{"compound": "AlRh5Sc2B2", "space_group": "P4/mbm, tetragonal", "method": "DFT-r2SCAN", "absorptive part of the interband relative permittivity at 0.5 eV": 52, "absorptive part of the interband relative permittivity at 0.75 eV": 29, "absorptive part of the interband relative permittivity at 1 eV": 23, "absorptive part of the interband relative permittivity at 1.25 eV": 23, "absorptive part of the interband relative permittivity at 1.5 eV": 22, "absorptive part of the interband relative permittivity at 2 eV": 19}
{"compound": "La2AuAl3", "space_group": "Fmmm", "method": "DFT-r2SCAN", "absorptive part of the interband relative permittivity at 3 eV": 7.9, "absorptive part of the interband relative permittivity at 5 eV": 9.7}
{"compound": "Cu2ScLa2", "space_group": "P4/mbm, tetragonal", "method": "DFT-r2SCAN", "absorptive part of the interband relative permittivity at 3 eV": 10, "absorptive part of the interband relative permittivity at 5 eV": 4.5}
{"compound": "Y2PdAu", "space_group": "Amm2", "method": "DFT-r2SCAN", "absorptive part of the interband relative permittivity at 3 eV": 6.3, "absorptive part of the interband relative permittivity at 5 eV": 5.7}
{"compound": "La2Pt4AsP3", "space_group": "P-4m2", "method": "DFT-r2SCAN", "absorptive part of the interband relative permittivity at 3 eV": 13, "absorptive part of the interband relative permittivity at 5 eV": 8.4}
{"compound": "SnLa4SbS2", "space_group": "P2/m, monoclinic", "method": "r²SCAN+rVV10", "absorptive part of the interband relative permittivity at 0.5 eV": 5.3, "absorptive part of the interband relative permittivity at 0.75 eV": 7.8, "absorptive part of the interband relative permittivity at 1 eV": 9.7, "absorptive part of the interband relative permittivity at 1.25 eV": 10, "absorptive part of the interband relative permittivity at 1.5 eV": 9.8, "absorptive part of the interband relative permittivity at 2 eV": 8.1}
{"compound": "InZnCa2", "space_group": "Fm-3m, cubic", "method": "DFT-r2SCAN", "absorptive part of the interband relative permittivity at 3 eV": 6.6, "absorptive part of the interband relative permittivity at 5 eV": 4.7}
{"compound": "PtCaBa2O6", "space_group": "Fm-3m, cubic", "method": "DFT-r2SCAN", "absorptive part of the interband relative permittivity at 0.5 eV": 3.1, "absorptive part of the interband relative permittivity at 0.75 eV": 1.3, "absorptive part of the interband relative permittivity at 1 eV": 2.7, "absorptive part of the interband relative permittivity at 1.25 eV": 2.9, "absorptive part of the interband relative permittivity at 1.5 eV": 8.9, "absorptive part of the interband relative permittivity at 2 eV": 2.1}
{"compound": "PtIr2Mn", "space_group": "P4/mmm, tetragonal", "method": "DFT-r2SCAN", "absorptive part of the interband relative permittivity at 3 eV": 21, "absorptive part of the interband relative permittivity at 5 eV": 6.2}
{"compound": "BaPd4B", "space_group": "P6/mmm", "method": "DFT-r2SCAN", "absorptive part of the interband relative permittivity at 0.5 eV": 74, "absorptive part of the interband relative permittivity at 0.75 eV": 39, "absorptive part of the interband relative permittivity at 1 eV": 20, "absorptive part of the interband relative permittivity at 1.25 eV": 15, "absorptive part of the interband relative permittivity at 1.5 eV": 21, "absorptive part of the interband relative permittivity at 2 eV": 14}
{"compound": "Bi4In4Ba3", "space_group": "Immm, orthorhombic", "method": "r²SCAN+rVV10", "absorptive part of the interband relative permittivity at 3 eV": 13, "absorptive part of the interband relative permittivity at 5 eV": 5.3}
{"compound": "Sn6CuSr2", "space_group": "Amm2, orthorhombic", "method": "DFT-r2SCAN", "absorptive part of the interband relative permittivity at 0.5 eV": 67, "absorptive part of the interband relative permittivity at 0.75 eV": 30, "absorptive part of the interband relative permittivity at 1 eV": 34, "absorptive part of the interband relative permittivity at 1.25 eV": 26, "absorptive part of the interband relative permittivity at 1.5 eV": 19, "absorptive part of the interband relative permittivity at 2 eV": 17}
{"compound": "La2Mg3Ni2Al", "space_group": "Cm", "method": "DFT-r2SCAN", "absorptive part of the interband relative permittivity at 0.5 eV": 71, "absorptive part of the interband relative permittivity at 0.75 eV": 44, "absorptive part of the interband relative permittivity at 1 eV": 32, "absorptive part of the interband relative permittivity at 1.25 eV": 24, "absorptive part of the interband relative permittivity at 1.5 eV": 26, "absorptive part of the interband relative permittivity at 2 eV": 26}
{"compound": "Al2NiTb", "space_group": "Cmcm, orthorhombic", "method": "DFT-r2SCAN", "absorptive part of the interband relative permittivity at 3 eV": 11, "absorptive part of the interband relative permittivity at 5 eV": 9.1}
{"compound": "In2ZnPt2RhY3", "space_group": "Amm2, orthorhombic", "method": "DFT-r2SCAN", "absorptive part of the interband relative permittivity at 0.5 eV": 83, "absorptive part of the interband relative permittivity at 0.75 eV": 49, "absorptive part of the interband relative permittivity at 1 eV": 31, "absorptive part of the interband relative permittivity at 1.25 eV": 22, "absorptive part of the interband relative permittivity at 1.5 eV": 16, "absorptive part of the interband relative permittivity at 2 eV": 12}
{"compound": "YZn2", "space_group": "Fd-3m", "method": "DFT-r2SCAN", "absorptive part of the interband relative permittivity at 3 eV": 7.2, "absorptive part of the interband relative permittivity at 5 eV": 10}
{"compound": "NbTi3B4", "space_group": "Pm, monoclinic", "method": "DFT-r2SCAN", "absorptive part of the interband relative permittivity at 0.5 eV": 30, "absorptive part of the interband relative permittivity at 0.75 eV": 17, "absorptive part of the interband relative permittivity at 1 eV": 14, "absorptive part of the interband relative permittivity at 1.25 eV": 15, "absorptive part of the interband relative permittivity at 1.5 eV": 18, "absorptive part of the interband relative permittivity at 2 eV": 20}
{"compound": "In2Pd3Ce", "space_group": "Pnma, orthorhombic", "method": "DFT-r2SCAN", "absorptive part of the interband relative permittivity at 0.5 eV": 78, "absorptive part of the interband relative permittivity at 0.75 eV": 44, "absorptive part of the interband relative permittivity at 1 eV": 32, "absorptive part of the interband relative permittivity at 1.25 eV": 24, "absorptive part of the interband relative permittivity at 1.5 eV": 21, "absorptive part of the interband relative permittivity at 2 eV": 15}
{"compound": "AlPdPt2", "space_group": "Fmmm, orthorhombic", "method": "DFT-r2SCAN", "absorptive part of the interband relative permittivity at 0.5 eV": 66, "absorptive part of the interband relative permittivity at 0.75 eV": 56, "absorptive part of the interband relative permittivity at 1 eV": 27, "absorptive part of the interband relative permittivity at 1.25 eV": 24, "absorptive part of the interband relative permittivity at 1.5 eV": 25, "absorptive part of the interband relative permittivity at 2 eV": 34}
{"compound": "HfTiSb", "space_group": "P4/nmm", "method": "DFT-r2SCAN", "absorptive part of the interband relative permittivity at 0.5 eV": 40, "absorptive part of the interband relative permittivity at 0.75 eV": 31, "absorptive part of the interband relative permittivity at 1 eV": 28, "absorptive part of the interband relative permittivity at 1.25 eV": 23, "absorptive part of the interband relative permittivity at 1.5 eV": 24, "absorptive part of the interband relative permittivity at 2 eV": 20}
{"compound": "RhLaTe", "space_group": "P3m1, trigonal", "method": "DFT-r2SCAN", "absorptive part of the interband relative permittivity at 0.5 eV": 4.1, "absorptive part of the interband relative permittivity at 0.75 eV": 3.2, "absorptive part of the interband relative permittivity at 1 eV": 5.5, "absorptive part of the interband relative permittivity at 1.25 eV": 19, "absorptive part of the interband relative permittivity at 1.5 eV": 24, "absorptive part of the interband relative permittivity at 2 eV": 14}
{"compound": "CuRhZrMg", "space_group": "F-43m, cubic", "method": "DFT-r2SCAN", "absorptive part of the interband relative permittivity at 0.5 eV": 94, "absorptive part of the interband relative permittivity at 0.75 eV": 36, "absorptive part of the interband relative permittivity at 1 eV": 18, "absorptive part of the interband relative permittivity at 1.25 eV": 11, "absorptive part of the interband relative permittivity at 1.5 eV": 8.6, "absorptive part of the interband relative permittivity at 2 eV": 9.9}
{"compound": "YPd6Cu5", "space_group": "Cmmm", "method": "DFT-r2SCAN", "absorptive part of the interband relative permittivity at 0.5 eV": 76, "absorptive part of the interband relative permittivity at 0.75 eV": 34, "absorptive part of the interband relative permittivity at 1 eV": 24, "absorptive part of the interband relative permittivity at 1.25 eV": 23, "absorptive part of the interband relative permittivity at 1.5 eV": 21, "absorptive part of the interband relative permittivity at 2 eV": 20}
{"compound": "In5GaBi", "space_group": "P4/mmm", "method": "DFT-r2SCAN", "absorptive part of the interband relative permittivity at 0.5 eV": 156, "absorptive part of the interband relative permittivity at 0.75 eV": 104, "absorptive part of the interband relative permittivity at 1 eV": 59, "absorptive part of the interband relative permittivity at 1.25 eV": 44, "absorptive part of the interband relative permittivity at 1.5 eV": 35, "absorptive part of the interband relative permittivity at 2 eV": 19}